First-principles data

SrSn3O4 (P-62c) by DFT-r2SCAN -> maximum clamped-ion Pockels coefficient 0.74 pm/V